First-principles data

r2SCAN+rVV10 with HSE06 band edges run on Te4O9 (No. 148), point defect F_{O}, Wyckoff site 18f, x = 0.02, y = 0.17, z = 0.26, chemical potentials fixed by the decomposition phases (remark: further charges may be stable) finished: formation energy at the VBM for charge state +1 = -1.64 eV, formation energy at the VBM for charge state -1 = 3.52 eV
r2SCAN with HSE06 band edges run on ordered Sr0.8Ca0.2O (No. 87), point defect F_{O}, 2b site (0, 0, 0.5), under growth conditions most favorable to the defect (remark: further charges may be stable) finished: formation energy at the VBM for charge state +1 = -3.62 eV, formation energy at the VBM for charge state 0 = 1.25 eV
r2SCAN with HSE06 band edges run on Sr2ZrO4 (Pbam), interstitial Sr, in the growth that favours it most (remark: further charges may be stable) finished: formation energy at the VBM for charge state +2 = -4.29 eV, formation energy at the VBM for charge state 0 = 4.53 eV
r2SCAN with HSE06 band edges run on SrCa2O3 (P-3m1), O vacancy, site 1b at 0 0 0.5, in the growth that favours it most (remark: further charges may be stable) finished: formation energy at the VBM for charge state +2 = -4.97 eV, formation energy at the VBM for charge state +1 = -2.71 eV, formation energy at the VBM for charge state 0 = 1.22 eV
r2SCAN with HSE06 band edges run on GeSe2O6 (No. 205), point defect N_{O}, in the growth environment that most promotes this defect finished: formation energy at the VBM for charge state +2 = 1.73 eV, formation energy at the VBM for charge state 0 = 4.24 eV, formation energy at the VBM for charge state -1 = 6.83 eV
r2SCAN with HSE06 band edges run on SrP3 (No. 12), point defect C_{P}, Wyckoff position 4i (0.33, 0, 0.34), at the chemical potential limit that most favours the defect (remark: further charges may be stable) finished: formation energy at the VBM for charge state +1 = 2.46 eV, formation energy at the VBM for charge state -1 = 2.48 eV
r2SCAN with HSE06 band edges run on ZnMgSrF6 (No. 163), point defect Er_{Sr}, in the growth environment that most promotes this defect finished: formation energy at the VBM for charge state +1 = -3.83 eV, formation energy at the VBM for charge state 0 = 2.50 eV, formation energy at the VBM for charge state -1 = 9.89 eV
r2SCAN+rVV10 with HSE06 band edges run on Au3K3Sb2 (No. 166), point defect V_{Sb}, in the growth environment that most promotes this defect finished: formation energy at the VBM for charge state +2 = 0.50 eV, formation energy at the VBM for charge state +1 = 0.18 eV, formation energy at the VBM for charge state 0 = 1.57 eV, formation energy at the VBM for charge state -1 = 3.09 eV
r2SCAN+rVV10 with HSE06 band edges run on HgCd2S3 (Cc), S on Hg's site, in the growth that favours it most (remark: further charges may be stable) finished: formation energy at the VBM for charge state +2 = 1.08 eV, formation energy at the VBM for charge state +1 = 1.25 eV, formation energy at the VBM for charge state 0 = 2.03 eV
r2SCAN with HSE06 band edges run on Cu2SrO2 (No. 141), point defect N_{O}, in the growth environment that most promotes this defect (remark: further charges may be stable) finished: formation energy at the VBM for charge state 0 = 3.27 eV, formation energy at the VBM for charge state -1 = 4.67 eV
r2SCAN with HSE06 band edges run on rutile SnO2 (P42/mnm), Mg on Sn's site, in the growth that favours it most finished: formation energy at the VBM for charge state -1 = 4.74 eV, formation energy at the VBM for charge state -2 = 6.29 eV
r2SCAN with HSE06 band edges run on high-pressure clinoenstatite (MgSiO3) (C2/c), Al on Si's site, in the growth that favours it most finished: formation energy at the VBM for charge state 0 = 1.89 eV, formation energy at the VBM for charge state -1 = 3.46 eV
r2SCAN+rVV10 with HSE06 band edges run on wurtzite MgSe, point defect V_{Se}, in the growth environment that most promotes this defect (remark: further charges may be stable) finished: formation energy at the VBM for charge state +2 = -2.39 eV, formation energy at the VBM for charge state +1 = -0.37 eV, formation energy at the VBM for charge state 0 = 1.62 eV, formation energy at the VBM for charge state -1 = 5.40 eV, formation energy at the VBM for charge state -2 = 9.83 eV
r2SCAN with HSE06 band edges run on GaZnAgS3 (No. 8), point defect Ga_{Zn}, in the growth environment that most promotes this defect finished: formation energy at the VBM for charge state +1 = -0.66 eV, formation energy at the VBM for charge state 0 = 1.24 eV, formation energy at the VBM for charge state -1 = 3.33 eV
r2SCAN with HSE06 band edges run on ScBi3O6 (No. 148), point defect H_{i}, in the growth environment that most promotes this defect finished: formation energy at the VBM for charge state +1 = -1.16 eV, formation energy at the VBM for charge state -1 = 3.84 eV
r2SCAN with HSE06 band edges run on Mg2AsN3 (Cmc21), Mo on As's site, in equilibrium with the phases into which the crystal would decompose finished: formation energy at the VBM for charge state +1 = -0.98 eV, formation energy at the VBM for charge state 0 = 1.38 eV, formation energy at the VBM for charge state -1 = 5.28 eV
r2SCAN with HSE06 band edges run on Zn2MgS3 (No. 44), point defect Zn_{Mg}, in the growth environment that most promotes this defect finished: formation energy at the VBM for charge state 0 = -0.06 eV
r2SCAN with HSE06 band edges run on TiZrPb2O6 (No. 160), point defect As_{Ti}, in the growth environment that most promotes this defect finished: formation energy at the VBM for charge state -1 = 4.19 eV
r2SCAN with HSE06 band edges run on Sn2O5S (No. 114), point defect O_{i}, in the growth environment that most promotes this defect finished: formation energy at the VBM for charge state -1 = 3.53 eV, formation energy at the VBM for charge state -2 = 5.86 eV
r2SCAN with HSE06 band edges run on Na5Hf2F13 (C2/m), Pr on Na's site, site 2a at 0 0 0, in the growth that favours it most finished: formation energy at the VBM for charge state +2 = -11.68 eV, formation energy at the VBM for charge state +1 = -4.61 eV, formation energy at the VBM for charge state 0 = 3.05 eV, formation energy at the VBM for charge state -1 = 11.46 eV, formation energy at the VBM for charge state -2 = 20.36 eV, formation energy at the VBM for charge state -3 = 29.76 eV
r2SCAN+rVV10 with HSE06 band edges run on CaB5O8(OH)·H2O (No. 14), point defect Si_{B}, 4e site, x = 0.32, y = 0.05, z = 0.65, in the growth limit that most favours the defect finished: formation energy at the VBM for charge state +1 = -1.79 eV, formation energy at the VBM for charge state -1 = 7.50 eV
r2SCAN with HSE06 band edges run on pyrite-type RuTe2, point defect As_{Te}, in the growth environment that most promotes this defect finished: formation energy at the VBM for charge state +1 = 0.80 eV, formation energy at the VBM for charge state -1 = 1.79 eV
r2SCAN with HSE06 band edges run on BaMgO2 (P4/nmm), interstitial O, in the growth that favours it most (remark: further charges may be stable) finished: formation energy at the VBM for charge state 0 = 1.45 eV, formation energy at the VBM for charge state -1 = 3.90 eV, formation energy at the VBM for charge state -2 = 6.57 eV
r2SCAN with HSE06 band edges run on InGa7N8 (Cm), interstitial N, in equilibrium with the phases into which the crystal would decompose finished: formation energy at the VBM for charge state +2 = 1.83 eV, formation energy at the VBM for charge state 0 = 3.94 eV, formation energy at the VBM for charge state -1 = 6.38 eV
r2SCAN+rVV10 with HSE06 band edges run on In3AsP2 (No. 9), point defect Se_{P}, Wyckoff position 4a at (0.38, 0.42, 0.13), chemical potentials most favourable to the defect finished: formation energy at the VBM for charge state +1 = -0.74 eV, formation energy at the VBM for charge state 0 = 0.32 eV
r2SCAN with HSE06 band edges run on InSbO4 (No. 14), point defect V_{In}, in the growth environment that most promotes this defect finished: formation energy at the VBM for charge state -3 = 11.70 eV
r2SCAN with HSE06 band edges run on Ir2S3 (No. 60), point defect Li_{i}, in the growth environment that most promotes this defect finished: formation energy at the VBM for charge state +1 = 1.20 eV, formation energy at the VBM for charge state 0 = 2.93 eV
r2SCAN with HSE06 band edges run on epsilon-V4Ag2O11 (No. 12), point defect Ti_{V}, Wyckoff 4i, x = 0.15, y = 0, z = 0.15, at equilibrium with the decomposition phases (remark: further charges may be stable) finished: formation energy at the VBM for charge state +1 = 1.19 eV, formation energy at the VBM for charge state -1 = 2.18 eV
r2SCAN with HSE06 band edges run on calcium ferrite-type Sc2SrO4, point defect N_{O}, 4c position, (x, y, z) = (0.29, 0.25, 0.84), growth chemical potentials minimizing the defect's E_form finished: formation energy at the VBM for charge state +1 = 1.32 eV, formation energy at the VBM for charge state 0 = 2.27 eV, formation energy at the VBM for charge state -1 = 4.18 eV
r2SCAN with HSE06 band edges run on tetragonal KHF2, point defect Pm_{K}, in the growth environment that most promotes this defect finished: formation energy at the VBM for charge state +2 = -7.93 eV, formation energy at the VBM for charge state +1 = 0.09 eV, formation energy at the VBM for charge state 0 = 6.65 eV, formation energy at the VBM for charge state -1 = 16.00 eV
r2SCAN with HSE06 band edges run on BiCdS2Br (C2/m), N on S's site, site 4i at 0.08 0 0.76, in the growth that favours it most (remark: further charges may be stable) finished: formation energy at the VBM for charge state 0 = 3.69 eV, formation energy at the VBM for charge state -1 = 4.02 eV
r2SCAN with HSE06 band edges run on Al6NaRb2F21 (No. 5), point defect Nd_{Na}, in the growth environment that most promotes this defect (remark: further charges may be stable; By its imaginary polar vibration the perfect crystal would distort at 0 K, and these numbers are for the undistorted form) finished: formation energy at the VBM for charge state +2 = -12.17 eV, formation energy at the VBM for charge state +1 = -4.37 eV, formation energy at the VBM for charge state 0 = 5.13 eV